First-principles data

Task: estimate the revTPSS result for iseite (Mo3Mn2O8).
Answer: unit-cell volume 296.1 Å³, number of formula units Z 2 and volume per atom 11.39 Å³

Q: What does DFT (r2SCAN) give for orthorhombic HfUGd2O8 (space group #25)?
A: The cell volume V is 148.6 Å³ and the number of formula units Z is 1.

Q: What does DFT (r2SCAN) give for cubic Pd7Li4Ge6 (space group #229)?
A: The unit-cell volume is 531.1 Å³ and the number of atoms in the cell is 34.

Q: What does HISS give for tetragonal ZnLiFrPo2 (space group #119)?
A: The volume of the conventional unit cell (Z = 2) is 344.6 Å³.

Q: What does r2SCAN+rVV10 give for orthorhombic Rb2Te2 (space group #71)?
A: The unit cell volume (8 atoms) is 364.5 Å³ and the volume per atom is 45.56 Å³.

Q: What does SevenNet-l3i5+D3(BJ) (machine-learned potential) give for tetragonal BiLaO2I2 (space group #99)?
A: The volume of the conventional unit cell is 154.3 Å³ and the number of atoms in the cell is 6.

Q: What does DFT (PBEsol) give for rhombohedral Hg4MgS3Te2 (space group #160)?
A: The volume of the conventional unit cell (hexagonal axes, 30 atoms) is 856.3 Å³.

Task: estimate the SevenNet-l3i5 (machine-learned potential) result for B-Ta2O5 (space group #15).
Answer: conventional cell volume (Z = 4) 348.4 Å³

Task: estimate the DFT (r2SCAN) result for orthorhombic SnTiZn2N4 (space group #31).
Answer: cell volume V (Z = 2) 203.0 Å³

Task: estimate the SevenNet-0 (machine-learned potential) result for hexagonal Ga3AuSr2 (space group #187).
Answer: conventional cell volume (Z = 1) 158.7 Å³ and volume per atom 26.44 Å³

Task: estimate the r2SCAN+rVV10 result for orthorhombic InLa3S6 (space group #36).
Answer: cell volume V (Z = 4) 1068 Å³

Task: estimate the DFT (PBEsol) result for Ru2Rh3Pt2 (space group C2/m).
Answer: unit cell volume (Z = 2) 194.0 Å³ and volume per atom 13.86 Å³

Task: estimate the DFT (r2SCAN) result for tetragonal Pd3Ge (space group #139).
Answer: cell volume (8 atoms) 117.9 Å³

Task: estimate the DFT (PBEsol) result for cubic CdO (space group #225).
Answer: unit cell volume 102.9 Å³ and number of atoms in the cell 8

Q: What does DFT (PBEsol) give for tetragonal NbTiO4 (space group #119)?
A: The cell volume V (12 atoms) is 145.6 Å³.

Task: estimate the DFT (r2SCAN) result for monoclinic FeCuTlS2 (space group #9).
Answer: conventional cell volume 399.6 Å³ and number of formula units Z 4

Q: What does r2SCAN+rVV10 give for monoclinic SnHfLu2S6 (space group #12)?
A: The cell volume V (20 atoms) is 494.8 Å³.

Task: estimate the r2SCAN+rVV10 result for orthorhombic Ga2PbBr4 (space group #65).
Answer: conventional cell volume 467.2 Å³, number of atoms in the cell 14 and volume per atom 33.37 Å³

Q: What does PET-OMAD-S (machine-learned potential) give for PSb (space group R3m)?
A: The cell volume V (hexagonal axes, 6 atoms) is 133.1 Å³.

Task: estimate the DFT (r2SCAN) result for rock-salt TiN.
Answer: conventional cell volume (8 atoms) 75.82 Å³ and volume per atom 9.477 Å³

Task: estimate the DFT (r2SCAN) result for cubic InNi4Tm (space group #216).
Answer: unit cell volume (Z = 4) 333.4 Å³

Q: What does DFT (r2SCAN) give for hexagonal PdSc2Si3 (space group #191)?
A: The conventional cell volume (Z = 2) is 206.3 Å³.

Q: What does r2SCAN+D3(BJ)-ATM give for rhombohedral BiSb3SeTe5 (space group #160)?
A: The volume of the conventional unit cell (hexagonal axes) is 976.7 Å³ and the number of atoms in the cell is 30.

Task: estimate the DFT-LDA result for ZrTiN2 (space group P4/mmm).
Answer: cell volume 41.67 Å³ and number of formula units Z 1

Q: What does PET-OMat-S (machine-learned potential) give for MgFeO3 (space group R-3)?
A: The unit-cell volume (hexagonal axes, Z = 6) is 312.6 Å³ and the volume per atom is 10.42 Å³.

Q: What does r2SCANh give for tetragonal ZnCd2Mg28CaO32 (space group #139)?
A: The unit-cell volume is 1239 Å³ and the number of atoms in the cell is 128.

Task: estimate the PET-OMat-S (machine-learned potential) result for orthorhombic Ni5Co5HfCa (space group #35).
Answer: unit cell volume 316.8 Å³ and number of formula units Z 2

Q: What does DFT (r2SCAN) give for cubic In2PtLi (space group #225)?
A: The unit cell volume (16 atoms) is 280.4 Å³.

Q: What does MS1 give for MgSe (space group Cm)?
A: The unit cell volume is 318.9 Å³ and the number of atoms in the cell is 12.

Task: estimate the PET-OMAD-S (machine-learned potential) result for triclinic Si4Sn3Ge (space group #1).
Answer: unit-cell volume 200.9 Å³, number of atoms in the cell 8 and volume per atom 25.11 Å³

Q: What does r2SCAN+U give for FeWO3N (space group P-1)?
A: The cell volume V is 130.0 Å³, the number of formula units Z is 2 and the volume per atom is 10.83 Å³.

Task: estimate the r2SCANh result for tetragonal Ti3La4O9S3 (space group #129).
Answer: volume of the unit cell (Z = 2) 608.8 Å³ and volume per atom 16.02 Å³